First-principles data

orthorhombic lithium orthothiostannate, p-type carriers by HSE06+SOC → maximum power factor divided by relaxation time at 300 K 7.9 ×10¹⁰ W/(m K² s), maximum power factor divided by relaxation time at 600 K 19 ×10¹⁰ W/(m K² s), maximum power factor divided by relaxation time at 900 K 26 ×10¹⁰ W/(m K² s)
LaTl₂Sn (space group P4/mmm) by r2SCAN → Drude plasma frequency 6.21 eV, Fermi velocity vF (rms) 8.58 ×10⁵ m/s, ρ·λ 12.0 ×10⁻¹⁶ Ω m², lowest plasma frequency ωp 6.00 eV, largest intraband plasma frequency 6.62 eV, ρλ along the most favorable axis 10.8 ×10⁻¹⁶ Ω m²